Crystal & Symmetry & Method & Remark & Result \\
\hline
RuCu3Ti5 & I-4m2 & DFT-PBEsol & - & unit cell volume 293.2 Å³; number of atoms in the cell 18 \\
orthorhombic RuLaH4 & Ama2 & r2SCAN+rVV10 & - & unit-cell volume 245.0 Å³; number of formula units Z 4 \\
trigonal InPbIO6 & P312 & DFT-r2SCAN & - & cell volume (9 atoms) 134.6 Å³ \\
FeB-type ZrSi & - & HSEsol & - & cell volume (Z = 4) 137.5 Å³; volume per atom 17.19 Å³ \\
tetragonal MgBa2Te2F2 & P-4m2 & DFT-PBEsol & - & conventional cell volume (7 atoms) 191.8 Å³ \\
monoclinic PaCa2Tl3S6 & C2/m & r2SCAN+rVV10 & - & volume of the conventional unit cell 630.0 Å³; number of formula units Z 2 \\
tetragonal Mn2LaSi2 & I4/mmm & HISS & doubtful & unit-cell volume 197.7 Å³; number of formula units Z 2 \\
orthorhombic PtW & Pmma & revTPSS & - & cell volume (4 atoms) 59.79 Å³ \\
rhombohedral IrLa2Te & R-3m & PET-OMat-S (machine-learned potential) & - & volume of the unit cell (hexagonal axes) 366.2 Å³; number of formula units Z 3 \\
CaMg2Si2 & P4/mmm & DFT-r2SCAN & - & conventional cell volume (5 atoms) 106.4 Å³ \\
tetragonal YBaGe & P4/nmm & DFT-r2SCAN & - & unit-cell volume 199.0 Å³; number of atoms in the cell 6 \\
monoclinic Pd2NiNa2O6 & C2/m & r2SCAN+U & - & unit cell volume 255.2 Å³; number of formula units Z 2 \\
Y2Au2Zn & Cmmm & PET-MAD-S 1.6 (machine-learned potential) & - & volume of the unit cell (10 atoms) 224.4 Å³ \\
monoclinic Ga3InAs2SbP & Pm & DFT-PBEsol & - & volume of the conventional unit cell 198.6 Å³; number of atoms in the cell 8 \\
C18H12BeN2O2S2 & Aea2 & r2SCAN+rVV10 & - & unit cell volume (Z = 4) 1555 Å³ \\
orthorhombic GaInGe2Te & Imma & r2SCAN+rVV10 & - & unit cell volume (20 atoms) 557.8 Å³; volume per atom 27.89 Å³ \\